Calculated properties

Compound, Space group, Case, Theory, Remark, Result
orthorhombic BrCl₂Zr, "Amm2, orthorhombic", -, r2SCAN+rVV10, -, closest Zr–Cl contact distance 2.53 Å; closest Zr–Br contact distance 2.67 Å
A-site-ordered perovskite CaCu₃Mn₄O₁₂, -, -, r²SCAN, -, magnetic moment 0.45 μB per atom
rhombohedral RbS₂V, "R3̄m, rhombohedral", -, WC, -, electronic density of states near the Fermi level (within about 0.2 eV) 0.972 states/eV per atom; Fermi-surface average of vF 0.950 10⁵ m/s; degree of spin polarisation around EF 99.96 %; highest spin moment of any atom 1.796 μ_B
hexagonal ZnO (101̄0)/orthorhombic Ag₃AsS₄ (110) heterointerface, -, -, r2SCAN+rVV10 with HSE06 band edges, -, valence-band edge of ZnO above that of Ag₃AsS₄ -1.02 eV; conduction-band edge of ZnO above that of Ag₃AsS₄ -0.0875 eV
UNiGa, P-62m, -, r²SCAN, -, E_form -0.41 eV/atom
orthorhombic CrCu₅Pt₆, "Immm, orthorhombic", -, r²SCAN, -, E_form -0.23 eV/atom
monoclinic Bi₂O₁₃P₄, "C2/c, monoclinic", magnesium on the bismuth site (Mg_Bi), HSE06, further charges may be stable, acceptor level (0/−) above Ev 0.64 eV; acceptor level (0/−) below Ec 5.70 eV
Cu3SbSe3, Pnma, "Se vacancy, site 8d at 0.16 0.06 0.84", HSE06, further charges may be stable, double donor level (2+/+) above Ev 0.03 eV; double donor level (2+/+) below Ec 1.29 eV; donor level (+/0) above Ev 0.36 eV; donor level (+/0) below Ec 0.96 eV
monoclinic Mn₂O₉P₂Sr, "C2, monoclinic", -, r2SCAN+U, -, bulk modulus B 71 GPa
triclinic C₁₆H₈N₂, "P1̄, triclinic", under 2 GPa pressure, LDA, -, hole effective mass (harmonic mean over directions) 2.302 m_e
Ti2WB6, P6/mmm, -, r²SCAN, -, N_3d(EF) of Ti in states/(eV·Ti atom) 0.59; N_5d(EF) of W in states/(eV·W atom) 0.71; N_2p(EF) of B in states/(eV·B atom) 0.073
orthorhombic Ag₄Ba₄Si₂Te₉, "Pbam, orthorhombic", -, r2SCAN + SOC, -, spin splitting ΔEVB 0.00 meV; VB spin-splitting coefficient α 0.00 eV Å; spin splitting ΔCB 0.00 meV; spin-splitting parameter α of the conduction band 0.00 eV Å
orthorhombic Fe₂MoP₁₂, "Pbcn, orthorhombic", iron vacancy (V_Fe), HSE06, further charges may be stable, acceptor level (0/−) above Ev 0.49 eV; acceptor level (0/−) below Ec 0.15 eV
"melt-quenched amorphous Si-Al-Ca-O-N (cation ratio Si:Al:Ca = 69:17:14, N/(N+O) = 0.25)", -, -, r2SCAN+rVV10, a learned potential made the glass, harmonic lattice specific heat CV at 100 K 0.239 J/(g K); harmonic lattice specific heat CV at 150 K 0.393 J/(g K); harmonic lattice specific heat CV at 200 K 0.525 J/(g K); harmonic lattice specific heat CV at 250 K 0.635 J/(g K); harmonic lattice specific heat CV at 300 K 0.727 J/(g K); harmonic lattice specific heat CV at 400 K 0.862 J/(g K)
Cs2PtTe2S, P-1, -, "r2SCAN's bands and phonons, by Fröhlich's formula", -, "Fröhlich α (electron or hole, whichever is larger) with r2SCAN phonons 3.1"
monoclinic Al₂Br₈Cu, "C2/m, monoclinic", -, r2SCAN+rVV10, -, E_form -1.01 eV/atom
triclinic C₁₂H₁₂N₂O₃S, "P1̄, triclinic", -, r2SCAN+rVV10 shifted to the HSE06 gap, -, RI (long-wavelength limit) 1.80; ε∞ 3.25; refractive index at a wavelength of 589 nm 1.88; birefringence Δn at long wavelengths 0.242; Δn at 589 nm 0.313; direct-transition absorption onset at α = 1 × 10⁴ cm⁻¹ 2.46 eV
hexagonal GeO₂, -, aluminum–yttrium complex (Al_Ge–Y_Ge), HSE06, Al_Ge–Y_Ge can rearrange into a lower defect, metastable donor level (+/0) above Ev 0.10 eV; metastable donor level (+/0) below Ec 5.37 eV
trigonal I₆RuZr, "P31m, trigonal", absolute temperature 600 K, r2SCAN+rVV10, -, median free path ℓ of the phonons that carry heat 9.6 nm; median group velocity of heat-carrying phonons 1.5 km/s; median τph (heat carriers) 5.4 ps
orthorhombic As₂Br₂Cs₅, "Cmce, orthorhombic", -, r2SCAN+rVV10, -, energy above the convex hull 18 meV/atom; E_coh 2.67 eV/atom; density ρ 4.22 g/cc
Er2CdS4, Fd-3m, -, r²SCAN, -, √⟨u²⟩ per Cartesian component for Er at 298 K 0.096 Å; √⟨u²⟩ per Cartesian component for Cd at 298 K 0.108 Å; √⟨u²⟩ per Cartesian component for S at 298 K 0.097 Å
monoclinic Cl₃La₆NiRu₂, "C2/m, monoclinic", -, r2SCAN+rVV10, -, computed electronic band gap 0.00 eV
tetragonal LaRh₂Zn₂, "I4/mmm, tetragonal", -, r²SCAN, "metallic, and in good metals electrons carry most of the heat", bulk/shear modulus ratio 4.24; longitudinal elastic wave velocity (vl) 4.11 km/s; vt 1.74 km/s; average sound velocity 1.97 km/s; Debye temperature TD 222 K; amorphous limit of the lattice thermal conductivity 0.61 W/m·K
V2CoNi4, C2/m, -, r²SCAN, -, E_form -0.18 eV/atom